DFT results

We ran r²SCAN on Nb4SiSe8 [R3m, rhombohedral] and found that its 298 K rms displacement ⟨u_c²⟩^(1/2) of niobium atoms is 0.078 Å, its Nb RMS displacement ⊥ c at 298 K is 0.075 Å, its 298 K rms displacement ⟨u_c²⟩^(1/2) of silicon atoms is 0.080 Å, its Si RMS displacement ⊥ c at 298 K is 0.079 Å, its 298 K rms displacement ⟨u_c²⟩^(1/2) of selenium atoms is 0.083 Å and its Se RMS displacement ⊥ c at 298 K is 0.084 Å. When Ba2PbB6O12 [R-3c] is calculated with r²SCAN, the 298 K rms displacement ⟨u_c²⟩^(1/2) of oxygen atoms is 0.183 Å and the O RMS displacement ⊥ c at 298 K is 0.100 Å. We ran r²SCAN on GdPS [Pnma, orthorhombic] and found that its root-mean-square displacement of gadolinium atoms along a at 298 K is 0.071 Å, its Gd rms displacement from equilibrium along b, ⟨u_b²⟩^(1/2), at 298 K is 0.070 Å, its 298 K rms displacement ⟨u_c²⟩^(1/2) of gadolinium atoms is 0.081 Å, its root-mean-square displacement of phosphorus atoms along a at 298 K is 0.084 Å, its P rms displacement from equilibrium along b, ⟨u_b²⟩^(1/2), at 298 K is 0.082 Å and its 298 K rms displacement ⟨u_c²⟩^(1/2) of phosphorus atoms is 0.082 Å. When Mg2CoTa2O8 [C2/c, monoclinic] is calculated with r2SCAN+U, the root-mean-square displacement of magnesium atoms along a at 298 K is 0.086 Å, the Mg rms displacement from equilibrium along b, ⟨u_b²⟩^(1/2), at 298 K is 0.071 Å, the 298 K rms displacement ⟨u_c²⟩^(1/2) of magnesium atoms is 0.070 Å, the root-mean-square displacement of cobalt atoms along a at 298 K is 0.080 Å, the Co rms displacement from equilibrium along b, ⟨u_b²⟩^(1/2), at 298 K is 0.072 Å and the 298 K rms displacement ⟨u_c²⟩^(1/2) of cobalt atoms is 0.069 Å. When BaEu2ZnO5 [Pnma, orthorhombic] is calculated with r²SCAN, the root-mean-square displacement of barium atoms along a at 298 K is 0.091 Å, the Ba rms displacement from equilibrium along b, ⟨u_b²⟩^(1/2), at 298 K is 0.089 Å, the 298 K rms displacement ⟨u_c²⟩^(1/2) of barium atoms is 0.103 Å, the root-mean-square displacement of europium atoms along a at 298 K is 0.064 Å, the Eu rms displacement from equilibrium along b, ⟨u_b²⟩^(1/2), at 298 K is 0.067 Å and the 298 K rms displacement ⟨u_c²⟩^(1/2) of europium atoms is 0.066 Å. When BaMn(BO3)2 [R-3, rhombohedral] is calculated with r2SCAN+U, the 298 K rms displacement ⟨u_c²⟩^(1/2) of barium atoms is 0.083 Å, the Ba RMS displacement ⊥ c at 298 K is 0.092 Å, the 298 K rms displacement ⟨u_c²⟩^(1/2) of manganese atoms is 0.078 Å, the Mn RMS displacement ⊥ c at 298 K is 0.055 Å, the 298 K rms displacement ⟨u_c²⟩^(1/2) of boron atoms is 0.083 Å and the B RMS displacement ⊥ c at 298 K is 0.067 Å. We ran r²SCAN on wurtz-kesterite Li2CoSnS4 and found that its root-mean-square displacement of lithium atoms along a at 298 K is 0.148 Å, its Li rms displacement from equilibrium along b, ⟨u_b²⟩^(1/2), at 298 K is 0.146 Å, its 298 K rms displacement ⟨u_c²⟩^(1/2) of lithium atoms is 0.146 Å, its root-mean-square displacement of cobalt atoms along a at 298 K is 0.108 Å, its Co rms displacement from equilibrium along b, ⟨u_b²⟩^(1/2), at 298 K is 0.106 Å and its 298 K rms displacement ⟨u_c²⟩^(1/2) of cobalt atoms is 0.110 Å. When CuPdF4 [P2_1/c, monoclinic] is calculated with r2SCAN+rVV10, the root-mean-square displacement of fluorine atoms along a at 298 K is 0.111 Å, the F rms displacement from equilibrium along b, ⟨u_b²⟩^(1/2), at 298 K is 0.133 Å and the 298 K rms displacement ⟨u_c²⟩^(1/2) of fluorine atoms is 0.150 Å. We ran r²SCAN on Cs2Cd(SeO3)2 [R-3m, rhombohedral] and found that its 298 K rms displacement ⟨u_c²⟩^(1/2) of cesium atoms is 0.130 Å, its Cs RMS displacement ⊥ c at 298 K is 0.133 Å, its 298 K rms displacement ⟨u_c²⟩^(1/2) of cadmium atoms is 0.119 Å, its Cd RMS displacement ⊥ c at 298 K is 0.095 Å, its 298 K rms displacement ⟨u_c²⟩^(1/2) of selenium atoms is 0.109 Å and its Se RMS displacement ⊥ c at 298 K is 0.101 Å. We ran r2SCAN+rVV10 on 2H-tungsten diselenide and found that its 298 K rms displacement ⟨u_c²⟩^(1/2) of tungsten atoms is 0.064 Å, its W RMS displacement ⊥ c at 298 K is 0.066 Å, its 298 K rms displacement ⟨u_c²⟩^(1/2) of selenium atoms is 0.069 Å and its Se RMS displacement ⊥ c at 298 K is 0.074 Å. When LiMgAsO4 [Pnma, orthorhombic] is calculated with r²SCAN, the root-mean-square displacement of arsenic atoms along a at 298 K is 0.066 Å, the As rms displacement from equilibrium along b, ⟨u_b²⟩^(1/2), at 298 K is 0.069 Å, the 298 K rms displacement ⟨u_c²⟩^(1/2) of arsenic atoms is 0.061 Å, the root-mean-square displacement of oxygen atoms along a at 298 K is 0.088 Å, the O rms displacement from equilibrium along b, ⟨u_b²⟩^(1/2), at 298 K is 0.089 Å and the 298 K rms displacement ⟨u_c²⟩^(1/2) of oxygen atoms is 0.079 Å. We ran r²SCAN on GaSnO(BO3) [Pnma, orthorhombic] and found that its root-mean-square displacement of boron atoms along a at 298 K is 0.078 Å, its B rms displacement from equilibrium along b, ⟨u_b²⟩^(1/2), at 298 K is 0.065 Å, its 298 K rms displacement ⟨u_c²⟩^(1/2) of boron atoms is 0.078 Å, its root-mean-square displacement of oxygen atoms along a at 298 K is 0.091 Å, its O rms displacement from equilibrium along b, ⟨u_b²⟩^(1/2), at 298 K is 0.067 Å and its 298 K rms displacement ⟨u_c²⟩^(1/2) of oxygen atoms is 0.085 Å.